Simulation summary

Calculations on tetragonal Sc₂RuRh (P4/mmm) with r2SCAN yield a wavelength (dip in reflectance) of 430 nm and a reflectance (dip in reflectance) of 37 %.
With r2SCAN, we obtain for cubic HfTiNb₂ (F4̄3m) a wavelength (dip in reflectance) of 520 nm and a reflectance (dip in reflectance) of 44 %.